Calculated properties

Al3BO6 in Pnma, (101) surface | r²SCAN | γ_surf: 1.67 J m-2
GdAl in Pbcm, (121)-oriented surface | r²SCAN | γ_surf: 1.22 J m-2
Bi₂GaAsTe₆ in P3m1, (112̄0)-oriented surface | r2SCAN+rVV10 | γ_surf: 0.43 J m-2
Tl₂SeCl₂Br₄ in I4/m, (101)-oriented surface, 11.6-Å-thick slab | LDA (remark: doubtful: it includes the strain energy of another functional's geometry) | γ_surf: 0.15 J m-2
GaBAs2 in P3m1, (11-20) surface, 11.0 Å film | PBEsol+D3(BJ) (remark: doubtful: it includes the strain energy of another functional's geometry) | γ_surf: 0.74 J m-2
BaZn₂O₃ in Cmc2₁, (010)-oriented surface | r2SCAN+rVV10 | γ_surf: 0.88 J m-2
Sc₆Si₂C in Fm3̄m, (111)-oriented surface, 15.0-Å-thick slab | PET-MAD-S 1.6 (machine-learned potential) | γ_surf: 1.32 J m-2
HgCd₄S₅ in R3m, (112̄3)-oriented surface | r²SCAN | γ_surf: 0.49 J m-2
AgCuCdSnS4 in I-4, (001) surface | r²SCAN (remark: may be polar) | γ_surf: 0.98 J m-2
CaTi₂O₅ in Pmmn, (010)-oriented surface | GGA-PBEsol | γ_surf: 0.77 J m-2
Sr₂ScF₇ in P2₁/c, (111)-oriented surface | r²SCAN | γ_surf: 0.64 J m-2
PdAu₄In₂ in Cmmm, (221)-oriented surface, PdAu₄In₂-terminated, with PdAu₄In₂ beneath | r²SCAN | γ_surf: 0.79 J m-2
SrAu₂Sn₂ in P4/nmm, (112)-oriented surface, AuSn-terminated, with Sr₂Au₂Sn₂ beneath | r²SCAN | γ_surf: 0.60 J m-2
K₂Ba₇(O₂)₈ in P1̄, (121̄)-oriented surface | r²SCAN | γ_surf: 0.31 J m-2
Li2BaSrH6 in Fm-3m, (311) surface | r²SCAN | γ_surf: 0.71 J m-2
Ba₂TeF₂ in I4/mmm, (101)-oriented surface, terminated by half a plane of Te, with F beneath | r2SCAN+rVV10 | γ_surf: 0.71 J m-2
Ca₃Ga₂As₄ in Pnnm, (110)-oriented surface, As-terminated, with Ga, Ca and As beneath | r²SCAN | γ_surf: 0.67 J m-2
La₃CBi in Pnma, (001)-oriented surface, La-terminated, with Bi beneath | r2SCAN+rVV10 | γ_surf: 0.91 J m-2
Pd2BiSe in P-6m2, (11-22) surface | r2SCAN+rVV10 | γ_surf: 0.77 J m-2
HfTa₃Co₂ in Fmm2, (110)-oriented surface, without spin polarization | r²SCAN | γ_surf: 2.77 J m-2
SrMgGa4 in P6/mmm, (11-20) surface, 9.1 Å film | SevenNet-0 (machine-learned potential) | γ_surf: 0.48 J m-2
PdNi4 in C2/m, (001) surface, 15.9 Å film | SevenNet-l3i5 (machine-learned potential) | γ_surf: 2.40 J m-2
GeSi₅C₂ in P3m1, (112̄0)-oriented surface, 8.4-Å-thick slab | GGA-PBEsol | γ_surf: 0.63 J m-2
GeS2 in P42/nmc, (001) surface | r2SCAN+rVV10 | γ_surf: 0.15 J m-2
LaNi₂Zn₃ in P6/mmm, (101̄0)-oriented surface, without spin polarization | r²SCAN | γ_surf: 1.25 J m-2
Na₄Ag₄GaAl₇O₁₆ in P1, (100)-oriented surface | r²SCAN | γ_surf: 1.26 J m-2
CuO₂ in Pbca, (001)-oriented surface | r2SCAN+U | γ_surf: 0.29 J m-2
BaSrSbI in R3m, (112̄0)-oriented surface, 4.9-Å-thick slab | MS1 (remark: doubtful: it includes the strain energy of another functional's geometry) | γ_surf: 0.42 J m-2
AgCuCdSiS₄ in I4̄, (110)-oriented surface | r2SCAN+rVV10 | γ_surf: 0.72 J m-2
TiMo7 in P4/mmm, (100) surface | r²SCAN | γ_surf: 2.96 J m-2
Mn₂CoBe in P4₂/mnm, (310)-oriented surface | r²SCAN | γ_surf: 2.17 J m-2
La₂Fe₂I in P6₃/mmc, (101̄3)-oriented surface, I-terminated, with LaFe beneath | r2SCAN+rVV10 | γ_surf: 1.05 J m-2